A H(i) center in X2-lutetium monosilicate (under the most favorable growth conditions for the defect) was studied in r2SCAN with HSE06 band edges, where its charge-state +1 formation energy (E_F at the VB maximum) equals -1.97 eV and its charge-state -1 formation energy (E_F at the VB maximum) equals 6.07 eV.

Within r2SCAN with HSE06 band edges, a N(Se) center in spinel magnesium scandium selenide (No. 227) (under the most favorable growth conditions for the defect) is found to have a charge-state +1 formation energy (E_F at the VB maximum) of 2.69 eV, a charge-state 0 formation energy (E_F at the VB maximum) of 2.58 eV and a charge-state -1 formation energy (E_F at the VB maximum) of 2.64 eV.

A Li(i) center in platinic oxide (PtO2) (No. 186) (in equilibrium with the competing phases the host would decompose into) was studied in r2SCAN+rVV10 with HSE06 band edges (remark: further charges may be stable), where its charge-state +1 formation energy (E_F at the VB maximum) equals -0.46 eV and its charge-state 0 formation energy (E_F at the VB maximum) equals 2.14 eV.

Within r2SCAN with HSE06 band edges, N on C's site in rhombohedral Al4C3 (R-3m) (site 6c at 0 0 0.22, in the growth that favours it most) (remark: further charges may be stable) is found to have a charge-state +1 formation energy (E_F at the VB maximum) of -1.14 eV and a charge-state 0 formation energy (E_F at the VB maximum) of 0.99 eV.

A Li(i) center in rhodium(III) fluoride (RhF3) (No. 167) (under the most favorable growth conditions for the defect) was studied in r2SCAN with HSE06 band edges (remark: further charges may be stable), where its charge-state +1 formation energy (E_F at the VB maximum) equals -0.87 eV and its charge-state 0 formation energy (E_F at the VB maximum) equals 1.49 eV.

A Si(As) center in Sr3SnAs4 (No. 62) (Wyckoff position 8d at (0.13, 0.53, 0.96), chemical potential limit that minimizes the defect formation energy) was studied in r2SCAN+rVV10 with HSE06 band edges, where its charge-state +1 formation energy (E_F at the VB maximum) equals 1.65 eV, its charge-state 0 formation energy (E_F at the VB maximum) equals 1.75 eV and its charge-state -1 formation energy (E_F at the VB maximum) equals 2.05 eV.

Within r2SCAN with HSE06 band edges, an O(i) center in Ca4Ta2O9 (No. 14) (under the most favorable growth conditions for the defect) (remark: further charges may be stable) is found to have a charge-state +2 formation energy (E_F at the VB maximum) of 0.38 eV, a charge-state +1 formation energy (E_F at the VB maximum) of 1.36 eV, a charge-state 0 formation energy (E_F at the VB maximum) of 2.26 eV, a charge-state -1 formation energy (E_F at the VB maximum) of 5.23 eV and a charge-state -2 formation energy (E_F at the VB maximum) of 8.07 eV.

Within r2SCAN+rVV10 with HSE06 band edges, a Si(Ga) center in ordered AgGa0.5Al0.5Te2 (No. 82) (under the most favorable growth conditions for the defect) (remark: further charges may be stable) is found to have a charge-state +1 formation energy (E_F at the VB maximum) of -0.07 eV, a charge-state 0 formation energy (E_F at the VB maximum) of 1.20 eV and a charge-state -1 formation energy (E_F at the VB maximum) of 2.37 eV.

La on Hg's site in CsLiHgTe2 (I-4m2) (in the growth that favours it most) was studied in r2SCAN+rVV10 with HSE06 band edges, where its charge-state +1 formation energy (E_F at the VB maximum) equals 0.59 eV and its charge-state 0 formation energy (E_F at the VB maximum) equals 2.08 eV.

Within r2SCAN with HSE06 band edges, Mn on Hf's site in Hf3O3N2 (Cm) (site 2a at 0.73 0 0.88, in the growth that favours it most) is found to have a charge-state 0 formation energy (E_F at the VB maximum) of 2.69 eV, a charge-state -1 formation energy (E_F at the VB maximum) of 4.41 eV, a charge-state -2 formation energy (E_F at the VB maximum) of 7.05 eV and a charge-state -3 formation energy (E_F at the VB maximum) of 12.08 eV.

Within r2SCAN with HSE06 band edges, Co on Y's site in Sr6YAl(BO3)6 (R-3) (in the growth that favours it most) (remark: further charges may be stable) is found to have a charge-state 0 formation energy (E_F at the VB maximum) of 0.59 eV, a charge-state -1 formation energy (E_F at the VB maximum) of 3.06 eV and a charge-state -2 formation energy (E_F at the VB maximum) of 8.74 eV.

Fe on Al's site in Al17O21N3 (P1) (site 1a at 0.0 1.0 0.51, in the growth that favours it most) was studied in r2SCAN with HSE06 band edges, where its charge-state 0 formation energy (E_F at the VB maximum) equals 2.45 eV, its charge-state -1 formation energy (E_F at the VB maximum) equals 5.13 eV and its charge-state -2 formation energy (E_F at the VB maximum) equals 10.70 eV.

Within r2SCAN+rVV10 with HSE06 band edges, Ba vacancy in BaMg2Sb2 (P-3m1) (in the growth that favours it most) is found to have a charge-state +2 formation energy (E_F at the VB maximum) of 2.71 eV, a charge-state 0 formation energy (E_F at the VB maximum) of 2.20 eV, a charge-state -1 formation energy (E_F at the VB maximum) of 2.23 eV and a charge-state -2 formation energy (E_F at the VB maximum) of 2.35 eV.

A Li(i) center in K2LiAlH6 (No. 166) (in equilibrium with the competing phases the host would decompose into) was studied in r2SCAN with HSE06 band edges, where its charge-state +1 formation energy (E_F at the VB maximum) equals -1.01 eV and its charge-state 0 formation energy (E_F at the VB maximum) equals 2.58 eV.

Within r2SCAN with HSE06 band edges, a N(O) center in moganite (silicon(IV) oxide) (No. 15) (Wyckoff position 8f (0.21, 0.43, 0.69), at the chemical potential limit most favorable to the defect) is found to have a charge-state +1 formation energy (E_F at the VB maximum) of 1.21 eV, a charge-state 0 formation energy (E_F at the VB maximum) of 2.56 eV and a charge-state -1 formation energy (E_F at the VB maximum) of 6.29 eV.

S on Si's site in Ag2HgSiS4 (I-42m) (in the growth that favours it most) was studied in r2SCAN with HSE06 band edges, where its charge-state +2 formation energy (E_F at the VB maximum) equals 1.19 eV, its charge-state +1 formation energy (E_F at the VB maximum) equals 1.63 eV, its charge-state 0 formation energy (E_F at the VB maximum) equals 2.24 eV, its charge-state -1 formation energy (E_F at the VB maximum) equals 3.34 eV and its charge-state -2 formation energy (E_F at the VB maximum) equals 4.64 eV.

A Cr(Sn) center in MgSnAsP (No. 24) (under the most favorable growth conditions for the defect) was studied in r2SCAN+rVV10 with HSE06 band edges, where its charge-state +2 formation energy (E_F at the VB maximum) equals 2.33 eV, its charge-state +1 formation energy (E_F at the VB maximum) equals 1.77 eV, its charge-state 0 formation energy (E_F at the VB maximum) equals 1.88 eV, its charge-state -1 formation energy (E_F at the VB maximum) equals 3.02 eV, its charge-state -2 formation energy (E_F at the VB maximum) equals 4.81 eV and its charge-state -3 formation energy (E_F at the VB maximum) equals 7.18 eV.

Within r2SCAN+rVV10 with HSE06 band edges, a Te(i) center in defect chalcopyrite zinc gallium telluride (No. 82) (under the most favorable growth conditions for the defect) (remark: further charges may be stable) is found to have a charge-state -2 formation energy (E_F at the VB maximum) of 6.04 eV.

Within r2SCAN with HSE06 band edges, a F(O) center in Ba2Zr7O16 (No. 148) (Wyckoff position 18f (0.01, 0.27, 0.96), at the chemical potential limit most favorable to the defect) (remark: further charges may be stable) is found to have a charge-state +1 formation energy (E_F at the VB maximum) of -3.97 eV.

A Cl(O) center in beta-silver vanadium trioxide (No. 8) (2a site at x = 0.43, y = 0, z = 0.85, in equilibrium with the competing phases the host would decompose into) was studied in r2SCAN with HSE06 band edges (remark: further charges may be stable), where its charge-state 0 formation energy (E_F at the VB maximum) equals 1.24 eV and its charge-state -1 formation energy (E_F at the VB maximum) equals 5.02 eV.

Cr on Er's site in NaErO2 (C2/c) (site 4e at 0 0.31 0.25, in the growth that favours it most) was studied in r2SCAN with HSE06 band edges, where its charge-state +3 formation energy (E_F at the VB maximum) equals -2.47 eV, its charge-state +2 formation energy (E_F at the VB maximum) equals -1.92 eV, its charge-state +1 formation energy (E_F at the VB maximum) equals -0.80 eV, its charge-state 0 formation energy (E_F at the VB maximum) equals 1.02 eV, its charge-state -1 formation energy (E_F at the VB maximum) equals 5.55 eV and its charge-state -2 formation energy (E_F at the VB maximum) equals 11.27 eV.

A V(In) center in ordered In0.75Ga0.25P (No. 215) (under the most favorable growth conditions for the defect) was studied in r2SCAN with HSE06 band edges (remark: further charges may be stable), where its charge-state -3 formation energy (E_F at the VB maximum) equals 6.25 eV.

Within r2SCAN with HSE06 band edges, an Al(Mg) center in antifluorite magnesium methanide (under the most favorable growth conditions for the defect) is found to have a charge-state +1 formation energy (E_F at the VB maximum) of -0.89 eV and a charge-state 0 formation energy (E_F at the VB maximum) of 0.49 eV.

Zn on Sr's site in Sr2ZnP2 (Cmc21) (site 4a at 0 0.03 0, in the growth that favours it most) was studied in r2SCAN+rVV10 with HSE06 band edges, where its charge-state +2 formation energy (E_F at the VB maximum) equals 2.11 eV, its charge-state 0 formation energy (E_F at the VB maximum) equals 1.26 eV, its charge-state -1 formation energy (E_F at the VB maximum) equals 3.10 eV and its charge-state -2 formation energy (E_F at the VB maximum) equals 4.55 eV.

Within r2SCAN with HSE06 band edges, a Si(Sb) center in PbSb2O6-type calcium metaantimonate (under the most favorable growth conditions for the defect) (remark: further charges may be stable) is found to have a charge-state 0 formation energy (E_F at the VB maximum) of 2.53 eV and a charge-state -1 formation energy (E_F at the VB maximum) of 4.58 eV.

Within r2SCAN+rVV10 with HSE06 band edges, S on W's site in WSeS (P-6m2) (site 1d at 1/3 2/3 0.5, in the growth that favours it most) is found to have a charge-state +1 formation energy (E_F at the VB maximum) of 3.80 eV, a charge-state 0 formation energy (E_F at the VB maximum) of 3.79 eV, a charge-state -1 formation energy (E_F at the VB maximum) of 4.78 eV and a charge-state -2 formation energy (E_F at the VB maximum) of 6.26 eV.

Within r2SCAN+rVV10 with HSE06 band edges, a Pr(Na) center in Na14Mg2Te9 (No. 147) (6g site at (0.02, 0.35, 0.09), under growth conditions most favorable to the defect) (remark: further charges may be stable) is found to have a charge-state +2 formation energy (E_F at the VB maximum) of -2.19 eV, a charge-state +1 formation energy (E_F at the VB maximum) of -0.10 eV and a charge-state 0 formation energy (E_F at the VB maximum) of 2.75 eV.

Within r2SCAN+rVV10 with HSE06 band edges, C on Sb's site in Ca5Ga2Sb6 (Pbam) (site 4g at 0.16 0.82 0, in the growth that favours it most) is found to have a charge-state 0 formation energy (E_F at the VB maximum) of 3.40 eV and a charge-state -1 formation energy (E_F at the VB maximum) of 3.41 eV.

An O(S) center in germanium disulphide (GeS2) (No. 137) (under the most favorable growth conditions for the defect) was studied in r2SCAN+rVV10 with HSE06 band edges, where its charge-state 0 formation energy (E_F at the VB maximum) equals 0.62 eV, its charge-state -1 formation energy (E_F at the VB maximum) equals 3.07 eV and its charge-state -2 formation energy (E_F at the VB maximum) equals 5.37 eV.

A dysprosium dopant on a tin site in TiSn3O8 (Immm) (2b site (0, 0.5, 0.5), under growth conditions most favorable to the defect) was studied in r2SCAN with HSE06 band edges (remark: further charges may be stable), where its charge-state +1 formation energy (E_F at the VB maximum) equals 2.77 eV, its charge-state 0 formation energy (E_F at the VB maximum) equals 2.54 eV and its charge-state -1 formation energy (E_F at the VB maximum) equals 3.09 eV.

Within r2SCAN with HSE06 band edges, O vacancy in Sr(NO3)2 (Pa-3) (in equilibrium with the phases into which the crystal would decompose) is found to have a charge-state +1 formation energy (E_F at the VB maximum) of -0.56 eV, a charge-state 0 formation energy (E_F at the VB maximum) of 0.86 eV and a charge-state -1 formation energy (E_F at the VB maximum) of 6.79 eV.

A V(Se) center in ordered Mg0.5Cd0.5Se (No. 160) (3a site (0, 0, 0.88), most favorable growth conditions for the defect) was studied in r2SCAN+rVV10 with HSE06 band edges, where its charge-state +2 formation energy (E_F at the VB maximum) equals -0.47 eV, its charge-state +1 formation energy (E_F at the VB maximum) equals 1.01 eV, its charge-state 0 formation energy (E_F at the VB maximum) equals 1.59 eV, its charge-state -1 formation energy (E_F at the VB maximum) equals 4.07 eV and its charge-state -2 formation energy (E_F at the VB maximum) equals 6.74 eV.